Calculations on RuIr3 [Pm-3m] (on the lattice of ZrIr3) with HSE06 hybrid DFT yield a density of states within about 0.2 eV of the Fermi level of 0.723 states/eV per atom and a mean Fermi velocity of 8.075 10⁵ m/s.

With r2SCAN meta-GGA, we obtain for Cu2Li2O6Te [C2/m] (at 300 K) a cubic forces at classical thermal displacements percent of harmonic of 15, a four phonon percent of heat carrying phonons scattering of 14 and a tunnelling percent of conductivity of 7.

With r2SCAN+rVV10, we obtain for Pnna SnWO4(010)/Pbcm CaNb2O4(010) a work of separation of 1.89 J/m², a shortest distance across of 2.19 Å and an interface dipole of 1.49 eV.

With r2SCAN+rVV10, we obtain for Pm-3m LaSn3(100)/P-6m2 WN(0001) a work of separation of 3.62 J/m², a shortest distance across of 2.72 Å and a contact potential of -0.82 eV.

With HSE06 hybrid DFT, we obtain for a (001) film of WMoIrAg (about 10 Å thick (on the ordered crystal's own axes), with Ru for the outermost Mo) a calculated band gap of 0.0 eV.

When unstrained NiSi (Pnma) is measured, the band gap is 0 eV (metallic, no gap). With DFT-LDA, we obtain for NiSi [Pmmn] (+1.2% shear strain between [100] and [001]) a calculated band gap of 0.0 eV.

With r2SCAN+U, we obtain for CrZrTaO6 [P42nm] an energy above hull of 32 meV/atom, a density of 6.72 g/cm³ and a formation energy with spin-orbit coupling of -3.163 eV/atom.

With DFT (PBEsol), we obtain for the neutral Co self-interstitial in Co2Ga3 [P-3m1] (30-atom cell, Ga-rich) a formation energy of 0.0 eV.